Sr4Ag (space group Fdd2)
functional: r2SCAN
principal EFG component V_zz at the Ag site: 1.05 ×10²¹ V/m²
EFG asymmetry parameter η at the Ag site: 0.04

CsSmO2 (space group P6_3/mmc)
functional: r2SCAN
principal EFG component V_zz at the Cs site: -22.8 ×10²¹ V/m²
EFG asymmetry parameter η at the Cs site: 0.00
Cs NQCC (absolute value): 1.89 MHz
frequency of the uppermost Cs NQR line: 0.405 MHz
principal EFG component V_zz at the O site: 0.36 ×10²¹ V/m²
EFG asymmetry parameter η at the O site: 0.00

BaYAuTeSe2 (space group Cmcm)
functional: r2SCAN+rVV10
principal EFG component V_zz at the Te site: -19.2 ×10²¹ V/m²
EFG asymmetry parameter η at the Te site: 0.02
principal EFG component V_zz at the Se site: 18.7 ×10²¹ V/m²
EFG asymmetry parameter η at the Se site: 0.19

Li3CuF6 (space group Pna2_1)
functional: r2SCAN
principal EFG component V_zz at the Cu site: 1.37 ×10²¹ V/m²
EFG asymmetry parameter η at the Cu site: 0.55
Cu NQCC (absolute value): 7.26 MHz
frequency of the uppermost Cu NQR line: 3.81 MHz

Zr2ZnAl3 (space group R-3m)
functional: r2SCAN
principal EFG component V_zz at the Zr site: -1.08 ×10²¹ V/m²
EFG asymmetry parameter η at the Zr site: 0.00
Zr NQCC (absolute value): 4.61 MHz
frequency of the uppermost Zr NQR line: 1.38 MHz
principal EFG component V_zz at the Zn site: 1.99 ×10²¹ V/m²
EFG asymmetry parameter η at the Zn site: 0.00

La2MgZn3In4 (space group P-4m2)
functional: r2SCAN
principal EFG component V_zz at the La site: 6.46 ×10²¹ V/m²
EFG asymmetry parameter η at the La site: 0.42
La NQCC (absolute value): 32.2 MHz
frequency of the uppermost La NQR line: 6.77 MHz
principal EFG component V_zz at the Mg site: -1.02 ×10²¹ V/m²
EFG asymmetry parameter η at the Mg site: 0.00

C18H15ClN2 (space group P-1)
functional: r2SCAN+rVV10
principal EFG component V_zz at the Cl site: 34.9 ×10²¹ V/m²
EFG asymmetry parameter η at the Cl site: 0.15
Cl NQCC (absolute value): 69.0 MHz
frequency of the uppermost Cl NQR line: 34.6 MHz

AsTe2 (space group Pnma)
functional: r2SCAN+rVV10
principal EFG component V_zz at the As site: -7.76 ×10²¹ V/m²
EFG asymmetry parameter η at the As site: 0.21
As NQCC (absolute value): 58.4 MHz
frequency of the uppermost As NQR line: 29.4 MHz

C5H6N2OSe (space group P2_1/c)
functional: r2SCAN+rVV10
principal EFG component V_zz at the O site: -13.7 ×10²¹ V/m²
EFG asymmetry parameter η at the O site: 0.50
O NQCC (absolute value): 8.50 MHz
frequency of the uppermost O NQR line: 2.44 MHz
principal EFG component V_zz at the Se site: 51.9 ×10²¹ V/m²
EFG asymmetry parameter η at the Se site: 0.51

KAuPaTe3 (space group Cmcm)
functional: r2SCAN+rVV10
principal EFG component V_zz at the K site: -0.114 ×10²¹ V/m²
EFG asymmetry parameter η at the K site: 0.89
K NQCC (absolute value): 0.166 MHz
frequency of the uppermost K NQR line: 0.093 MHz

Pb2MnV2O8(OH) (space group P2_1/m)
functional: r2SCAN+U
principal EFG component V_zz at the Mn site: -3.22 ×10²¹ V/m²
EFG asymmetry parameter η at the Mn site: 0.44
Mn NQCC (absolute value): 25.7 MHz
frequency of the uppermost Mn NQR line: 7.44 MHz
principal EFG component V_zz at the H site: 2.86 ×10²¹ V/m²
EFG asymmetry parameter η at the H site: 0.04

RbKAl2Br8 (space group R-3)
functional: r2SCAN+rVV10
principal EFG component V_zz at the Rb site: -1.80 ×10²¹ V/m²
EFG asymmetry parameter η at the Rb site: 0.00
Rb NQCC (absolute value): 5.82 MHz
frequency of the uppermost Rb NQR line: 2.91 MHz
principal EFG component V_zz at the K site: -0.028 ×10²¹ V/m²
EFG asymmetry parameter η at the K site: 0.00

C8H8Cl2CuNO2 (space group P-1)
functional: r2SCAN+rVV10
principal EFG component V_zz at the N site: 2.21 ×10²¹ V/m²
EFG asymmetry parameter η at the N site: 0.76
N NQCC (absolute value): 1.09 MHz
frequency of the uppermost N NQR line: 1.03 MHz
principal EFG component V_zz at the Cu site: -7.00 ×10²¹ V/m²
EFG asymmetry parameter η at the Cu site: 0.64

La2RhCu3Ge4 (space group P-4m2)
functional: r2SCAN
principal EFG component V_zz at the La site: -2.41 ×10²¹ V/m²
EFG asymmetry parameter η at the La site: 0.15
La NQCC (absolute value): 12.0 MHz
frequency of the uppermost La NQR line: 2.57 MHz
principal EFG component V_zz at the Rh site: -2.94 ×10²¹ V/m²
EFG asymmetry parameter η at the Rh site: 0.00

K3AcNb2O8 (space group P-3m1)
functional: r2SCAN
principal EFG component V_zz at the Ac site: -27.2 ×10²¹ V/m²
EFG asymmetry parameter η at the Ac site: 0.00
principal EFG component V_zz at the Nb site: -5.64 ×10²¹ V/m²
EFG asymmetry parameter η at the Nb site: 0.00
Nb NQCC (absolute value): 43.6 MHz
frequency of the uppermost Nb NQR line: 7.27 MHz

K3TlCr2O8 (space group P-3m1)
functional: r2SCAN
principal EFG component V_zz at the Tl site: -12.2 ×10²¹ V/m²
EFG asymmetry parameter η at the Tl site: 0.00
principal EFG component V_zz at the Cr site: -0.96 ×10²¹ V/m²
EFG asymmetry parameter η at the Cr site: 0.00
Cr NQCC (absolute value): 3.49 MHz
frequency of the uppermost Cr NQR line: 1.74 MHz

TeSO4 (space group Ima2)
functional: r2SCAN
principal EFG component V_zz at the Te site: -49.2 ×10²¹ V/m²
EFG asymmetry parameter η at the Te site: 0.32
principal EFG component V_zz at the S site: -21.9 ×10²¹ V/m²
EFG asymmetry parameter η at the S site: 0.04
S NQCC (absolute value): 36.8 MHz
frequency of the uppermost S NQR line: 18.4 MHz

BiSc(PO4)2 (space group P-3m1)
functional: r2SCAN
principal EFG component V_zz at the Bi site: -25.2 ×10²¹ V/m²
EFG asymmetry parameter η at the Bi site: 0.00
Bi NQCC (absolute value): 257 MHz
frequency of the uppermost Bi NQR line: 42.8 MHz
principal EFG component V_zz at the Sc site: -2.99 ×10²¹ V/m²
EFG asymmetry parameter η at the Sc site: 0.00

RaLaCuO2(BO3) (space group P4bm)
functional: r2SCAN+U
principal EFG component V_zz at the Cu site: -10.5 ×10²¹ V/m²
EFG asymmetry parameter η at the Cu site: 0.08
Cu NQCC (absolute value): 55.6 MHz
frequency of the uppermost Cu NQR line: 27.8 MHz
principal EFG component V_zz at the B site: 2.71 ×10²¹ V/m²
EFG asymmetry parameter η at the B site: 0.03

KAg3Se2 (space group C2/m)
functional: r2SCAN
principal EFG component V_zz at the K site: 0.87 ×10²¹ V/m²
EFG asymmetry parameter η at the K site: 0.86
K NQCC (absolute value): 1.27 MHz
frequency of the uppermost K NQR line: 0.710 MHz

Ba3Ca2Au3 (space group Cmcm)
functional: r2SCAN
principal EFG component V_zz at the Ca site: 1.10 ×10²¹ V/m²
EFG asymmetry parameter η at the Ca site: 0.27
Ca NQCC (absolute value): 1.08 MHz
frequency of the uppermost Ca NQR line: 0.231 MHz

ZnMnGa4Se8 (space group C2)
functional: r2SCAN+rVV10
principal EFG component V_zz at the Zn site: 0.75 ×10²¹ V/m²
EFG asymmetry parameter η at the Zn site: 0.26
Zn NQCC (absolute value): 2.21 MHz
frequency of the uppermost Zn NQR line: 0.655 MHz
principal EFG component V_zz at the Mn site: 0.54 ×10²¹ V/m²
EFG asymmetry parameter η at the Mn site: 0.54

LiSrLa3MnO8 (space group Amm2)
functional: r2SCAN+U
principal EFG component V_zz at the Li site: 0.071 ×10²¹ V/m²
EFG asymmetry parameter η at the Li site: 0.51
Li NQCC (absolute value): 0.069 MHz
frequency of the uppermost Li NQR line: 0.036 MHz
principal EFG component V_zz at the Sr site: -1.11 ×10²¹ V/m²
EFG asymmetry parameter η at the Sr site: 0.85

SrCu3Si2 (space group C2/m)
functional: r2SCAN
principal EFG component V_zz at the Sr site: -1.92 ×10²¹ V/m²
EFG asymmetry parameter η at the Sr site: 0.22
Sr NQCC (absolute value): 14.2 MHz
frequency of the uppermost Sr NQR line: 2.36 MHz